Calculated properties

Calculations on ZrAg3KSe4 in P-43m with r²SCAN yield a volume of the unit cell of 273.0 Å³ and a number of formula units Z of 1. Calculations on PrRbSe2 in R-3m with r2SCAN+rVV10 yield a volume of the unit cell (hexagonal axes, 12 atoms) of 392.8 Å³. With r²SCAN, we obtain for Ag2Ba2Te3 in C2/m a volume of the unit cell (Z = 2) of 487.9 Å³. With r2SCAN+rVV10, we obtain for AcTlI in P-3m1 a volume of the unit cell of 237.2 Å³, a number of formula units Z of 2 and a volume per atom of 39.53 Å³. Calculations on Co3W in P-6m2 with r²SCAN (remark: doubtful) yield a volume of the unit cell of 49.10 Å³ and a number of atoms in the cell of 4. With r²SCAN, we obtain for Rh3MnZr4 in P4/mmm a volume of the unit cell of 138.0 Å³, a number of atoms in the cell of 8 and a volume per atom of 17.25 Å³. With PET-OMAD-S+D3(BJ) (machine-learned potential), we obtain for VLuS4 in I4_1/amd a volume of the unit cell of 518.2 Å³ and a number of formula units Z of 4. Calculations on AlMnCo2 in P4/mmm with r²SCAN yield a volume of the unit cell of 45.44 Å³ and a number of formula units Z of 1. With r²SCAN, we obtain for Al2GaN3 in P3m1 a volume of the unit cell (Z = 1) of 64.50 Å³. Calculations on FeCoNi in Imm2 with GGA-PBEsol yield a volume of the unit cell of 64.08 Å³, a number of formula units Z of 2 and a volume per atom of 10.68 Å³. Calculations on ZrGeO4 in P-4m2 with rigid-ion Morse (force field) yield a volume of the unit cell (6 atoms) of 65.36 Å³ and a volume per atom of 10.89 Å³. Calculations on Cr3NAs in I4/mcm with r2SCAN+rVV10 yield a volume of the unit cell of 226.0 Å³ and a number of formula units Z of 4. With GGA-PBEsol, we obtain for RaNa4P2 in R-3m a volume of the unit cell (hexagonal axes, 21 atoms) of 539.4 Å³. With PET-MAD-S 1.6 (machine-learned potential), we obtain for GaNaSe2 in I-42d a volume of the unit cell of 423.6 Å³ and a number of formula units Z of 4. With MACE-MPA-0 (machine-learned potential), we obtain for Fe6Ge2P in P-62m a volume of the unit cell (9 atoms) of 106.4 Å³ and a volume per atom of 11.82 Å³. Calculations on zinc-blende CdTe in F-43m with DFT-LDA yield a volume of the unit cell of 268.3 Å³ and a number of formula units Z of 4.